With SevenNet-0 (machine-learned potential), we obtain for rhombohedral InLuSe2 [R-3m] a conventional cell volume (hexagonal axes, Z = 3) of 336.1 Å³. Calculations on Ca2La [Fd-3m] with PET-OMAD-S (machine-learned potential) yield a conventional cell volume (24 atoms) of 959.2 Å³ and a volume per atom of 39.97 Å³. Calculations on tetragonal MoRuN [P4/nmm] with PBEsol yield a conventional cell volume of 69.90 Å³, a number of atoms in the cell of 6 and a volume per atom of 11.65 Å³. With r2SCAN, we obtain for tetragonal AlFe [P4/mmm] a conventional cell volume (Z = 1) of 25.26 Å³. Calculations on orthorhombic Sn4Cu4Dy3 [Immm] with r2SCAN yield a conventional cell volume (Z = 2) of 448.8 Å³. With r2SCAN, we obtain for trigonal SiC [P-3m1] a conventional cell volume of 85.18 Å³ and a number of atoms in the cell of 8. Calculations on tetragonal Al3SnGd [I4mm] with SevenNet-l3i5 (machine-learned potential) yield a conventional cell volume (Z = 2) of 220.6 Å³. With HSE06, we obtain for RuAsTe [P21/c] a conventional cell volume of 233.5 Å³ and a number of atoms in the cell of 12. With HSE06, we obtain for tetragonal ordered Hf0.5Ti0.5PdGe2 [P4mm] a conventional cell volume of 130.3 Å³ and a number of atoms in the cell of 8. Calculations on AgBGeO4 [I-4] with MACE-MPA-0+D3(BJ) (machine-learned potential) yield a conventional cell volume of 171.0 Å³, a number of formula units Z of 2 and a volume per atom of 12.21 Å³. Calculations on Sr2SnO4 [Cmce] with MACE-MPA-0+D3(BJ) (machine-learned potential) yield a conventional cell volume (Z = 4) of 420.5 Å³. With HSE06, we obtain for tetragonal ThOTe [P4/nmm] (remark: it relaxed far from the starting structure) a conventional cell volume (6 atoms) of 144.2 Å³. With PET-OMat-S (machine-learned potential), we obtain for hexagonal WVN2 [P6_3/mmc] a conventional cell volume (Z = 2) of 75.42 Å³. With optB88-vdW, we obtain for tetragonal NbSrNO2 [I4cm] a conventional cell volume (20 atoms) of 273.5 Å³ and a volume per atom of 13.67 Å³. Calculations on alpha-GeTe with LDA yield a conventional cell volume (hexagonal axes) of 158.6 Å³ and a number of atoms in the cell of 6. With PET-OMAD-S (machine-learned potential), we obtain for tetragonal In3BP4 [P-4m2] a conventional cell volume of 170.6 Å³ and a number of atoms in the cell of 8. Calculations on Tl5Co2Cl10 [P2] with r2SCAN+U yield a conventional cell volume (17 atoms) of 534.0 Å³ and a volume per atom of 31.41 Å³. With rev-vdW-DF2, we obtain for TiPt4S4Se6 [P3m1] a conventional cell volume of 301.5 Å³ and a number of formula units Z of 1. Calculations on cubic Ga2Nb3N [P4_132] with r2SCAN yield a conventional cell volume of 343.4 Å³ and a number of formula units Z of 4. With r2SCAN+D3(BJ), we obtain for TaMoSn2S8 [Pmm2] a conventional cell volume (12 atoms) of 253.7 Å³. With r2SCAN, we obtain for NiSbAs [Pmn21] a conventional cell volume (Z = 2) of 111.6 Å³ and a volume per atom of 18.60 Å³. With r2SCAN+D3(BJ), we obtain for AlB2N3 [R32] a conventional cell volume (hexagonal axes) of 380.0 Å³ and a number of atoms in the cell of 36. Calculations on trigonal Al2W3Ti3C4 [P-3m1] with PET-OMat-S (machine-learned potential) yield a conventional cell volume of 149.6 Å³, a number of atoms in the cell of 12 and a volume per atom of 12.47 Å³. Calculations on monoclinic CdS [C2] with PET-OMat-S (machine-learned potential) yield a conventional cell volume (Z = 6) of 278.3 Å³. Calculations on rhombohedral TaS [R-3m] with r2SCAN+rVV10 yield a conventional cell volume (hexagonal axes) of 228.4 Å³, a number of atoms in the cell of 12 and a volume per atom of 19.03 Å³. With r2SCAN, we obtain for tetragonal InPt2CaGe [P4/nmm] a conventional cell volume (Z = 2) of 201.8 Å³ and a volume per atom of 20.18 Å³. Calculations on ZrRuSi [Pnma] with SOGGA yield a conventional cell volume (Z = 4) of 188.4 Å³. Calculations on orthorhombic Zr3Ge3Ta2C2 [Fmmm] with HSE06 yield a conventional cell volume of 660.8 Å³ and a number of formula units Z of 4. With r2SCAN, we obtain for tetragonal Al4Fe5V [P4/mmm] a conventional cell volume of 123.7 Å³, a number of atoms in the cell of 10 and a volume per atom of 12.37 Å³. Calculations on monoclinic RbP2IO8 [C2/m] with r2SCAN yield a conventional cell volume of 375.1 Å³ and a number of formula units Z of 2. Calculations on monoclinic AsSe2 [C2/m] with r2SCAN+D4 yield a conventional cell volume of 602.2 Å³, a number of formula units Z of 8 and a volume per atom of 25.09 Å³. With SevenNet-0 (machine-learned potential), we obtain for monoclinic ZnMg5S6 [C2/m] a conventional cell volume (24 atoms) of 423.0 Å³ and a volume per atom of 17.62 Å³.